Computed values

compound & space group & system & method & remark & magnetic moment [μB/atom] \\
\hline
cubic RuTi$_3$ & No. 225 & at 2.5 GPa & DFT-PBEsol & - & 0.0 \\
tetragonal Al$_4$AuPt & No. 123 & - & DFT-r2SCAN & - & 0.0 \\
hexagonal Ru$_3$W & No. 187 & - & DFT-r2SCAN & - & 0.0 \\
trigonal Ba$_3$O$_9$Os$_2$Sr & No. 164 & - & DFT-r2SCAN & - & 0.0 \\
orthorhombic Ce$_2$Np$_2$S$_7$ & No. 44 & - & DFT-r2SCAN & - & 0.7 \\
tetragonal La$_2$Mo$_2$O$_7$ & No. 88 & - & r2SCAN+U & - & 0.4 \\
trigonal Cd$_2$HgTe$_3$ & No. 156 & - & r2SCAN+rVV10 & - & 0.0 \\
Ce2AgBr8 & C2/m & - & r2SCAN+rVV10 & - & 0.1 \\
U$_{2}$PdGa$_{3}$ & #194 & - & DFT-r2SCAN & the magnetic order is undecided & 0.0 \\
rhombohedral HgMn$_3$S$_2$Te$_2$ & No. 160 & - & DFT-r2SCAN & not the ground state & 1.9 \\
orthorhombic Cd$_5$Rh$_2$ & No. 55 & - & DFT-r2SCAN & - & 0.0 \\
hexagonal C$_2$MoN$_3$Ti$_4$ & No. 194 & - & DFT-r2SCAN & - & 0.0 \\
tetragonal Li$_3$O$_4$U & No. 139 & - & DFT-r2SCAN & - & 0.0 \\
CrFe2Pd2 & I4/mmm & at 1.5 GPa & DFT (LDA) & doubtful: the result may owe much to the strain of another method's geometry & 0.7 \\
tetragonal CuNbRaS$_4$ & No. 82 & - & DFT-r2SCAN & - & 0.0 \\
Ce4Mo4Al7C3 & P-1 & - & DFT-r2SCAN & - & 0.1 \\
monoclinic AgCrP$_2$S$_6$ & No. 13 & uniaxial strain ∥ [001]: -1.2% & r2SCAN+rVV10 & not the ground state & 0.3 \\
tetragonal Mg$_5$S$_4$Se & No. 139 & - & r2SCAN+rVV10 & - & 0.0 \\
triclinic Cu$_3$MoO$_3$ & No. 2 & - & DFT-r2SCAN & - & 0.0 \\
Fe2Pt3Pd2 & C2/m & spins parallel & SCAN+rVV10 & - & 1.1 \\
monoclinic CeK$_3$S$_8$Sb$_2$ & No. 14 & - & DFT (LDA) & - & 0.1 \\
orthorhombic La$_5$Mg$_3$ & No. 65 & - & DFT-r2SCAN & - & 0.2 \\
tetragonal InNi$_{14}$Ta & No. 123 & - & DFT-r2SCAN & - & 0.4 \\
chalcopyrite As$_2$GeZn & No. 122 & - & DFT-r2SCAN & - & 0.0 \\
monoclinic MnO$_6$Sr$_2$W & No. 14 & biaxially strained by +2.4% in the (100) plane & TASK & not the ground state & 0.5 \\
Ni$_2$Pt & - & thin film exposing the (010) face, roughly 11 Å in thickness, outermost Ni sites occupied by Pd & DFT-PBEsol & - & 0.5 \\
monoclinic BiCd$_2$O$_6$Sb & No. 4 & - & DFT-r2SCAN & - & 0.0 \\
orthorhombic MoO$_3$Y & No. 62 & - & r2SCAN+rVV10 & - & 0.0 \\
tetragonal CoFeNi$_2$ & No. 123 & - & DFT-HSE06 & - & 1.6 \\
CaNiF5 & P21/c & - & r2SCAN+U & - & 0.0 \\
monoclinic Ag$_3$Pd$_6$Sb & No. 12 & - & DFT-r2SCAN & - & 0.0 \\
orthorhombic Cu$_3$Hf$_4$Rh & No. 47 & - & DFT-r2SCAN & - & 0.0 \\